* orthorhombic Sc2ZnCdSn2 (Amm2, #38): PET-MAD-S 1.6 (machine-learned potential) max. Γ phonon freq. (computed cell) 245.9 cm-1